First-principles data

Crystal; Symmetry; Functional; Cell volume [Å³]; Number of atoms in the cell
orthorhombic Bi4TeS5; No. 31; r2SCAN+D3(BJ); 535.2; 20